Computed values

We ran r²SCAN on CrNSc₃ [Pm-3m, No. 221] (remark: not the ground state) and found that its conventional cell volume (Z = 1) is 89.05 Å³.

When Pd₃RhSe₈ [R-3m, No. 166] is calculated with r²SCAN+rVV10, the conventional cell volume (hexagonal axes) is 773.3 Å³ and the number of atoms in the cell is 36.

When O₆PbSnSr₂ [C2/m, No. 12] is calculated with SevenNet-0+D3(BJ) (machine-learned potential), the conventional cell volume is 286.7 Å³ and the number of formula units Z is 2.

When As₄I₄P₂Pb₃ [P3m1, No. 156] is calculated with PET-OMAD-S (machine-learned potential), the conventional cell volume is 441.3 Å³, the number of formula units Z is 1 and the volume per atom is 33.95 Å³.

We ran MACE-MPA-0 (machine-learned potential) on Mn₂O₄Sr [C2/c, No. 15] and found that its conventional cell volume (Z = 4) is 375.2 Å³.

We ran r²SCAN on Co₂HfZnZr [C2, No. 5] and found that its conventional cell volume is 154.1 Å³, its number of formula units Z is 2 and its volume per atom is 15.41 Å³.

When AgS₂Ta [P-6m2, No. 187] is calculated with r²SCAN, the conventional cell volume is 75.60 Å³ and the number of formula units Z is 1.

When mullite-type AlBO₄Pb is calculated with DFT-LDA, the conventional cell volume (28 atoms) is 310.8 Å³.

When S₄Ti₅ [I4/m, No. 87] is calculated with GGA-PBEsol, the conventional cell volume (Z = 2) is 286.0 Å³.

When N₂TiZr [C2/m, No. 12] is calculated with GGA-PBE, the conventional cell volume is 265.1 Å³, the number of formula units Z is 6 and the volume per atom is 11.05 Å³.

When As₆In₇N [R3m, No. 160] is calculated with GGA-PBEsol, the conventional cell volume (hexagonal axes, Z = 3) is 1103 Å³ and the volume per atom is 26.27 Å³.

When ordered FeCo₂Al₀.₅In₀.₅ [P4/nmm, No. 129] is calculated with SevenNet-l3i5 (machine-learned potential), the conventional cell volume is 199.6 Å³ and the number of atoms in the cell is 16.